First-principles data

formula	symmetry	method	absorption of a small sphere in water (400 to 700 nm) [μm²/μm³]	absorption of a small sphere in water (700 to 1350 nm) [μm²/μm³]
Pd4PtAg3	C2/m	r2SCAN	20	4.4
titanium antimonide Ti$_{10}$Sb$_{7}$	P$\bar{3}$1m	r2SCAN	17	5.7
strontium zinc rhodium oxide Sr$_{3}$ZnRhO$_{6}$	R$\bar{3}$c	r2SCAN	2.4	3.0
scandium tantalum phosphide ScTaP$_{2}$	R3m	r2SCAN	12	2.9
La$_{3}$NiCu$_{3}$ intermetallic	Imm2	r2SCAN	22	5.0
hcp thulium	P6$_{3}$/mmc	r2SCAN	16	6.0
barium palladium antimonide Ba$_{3}$Pd$_{2}$Sb$_{4}$	C2/m	r2SCAN+rVV10	15	4.2
CaPd6Pt6	Immm	r2SCAN	16	3.0
gadolinium zinc germanide Gd$_{2}$Zn$_{6}$Ge$_{3}$	P$\bar{6}$2m	r2SCAN	7.9	2.4
Y2ScAu3	P4/mmm	r2SCAN	28	7.2
Y$_{5}$PS$_{4}$	I4/m	r2SCAN	47	4.6
lanthanum indium tin nitride La$_{4}$InSnN	Cmcm	r2SCAN	19	7.0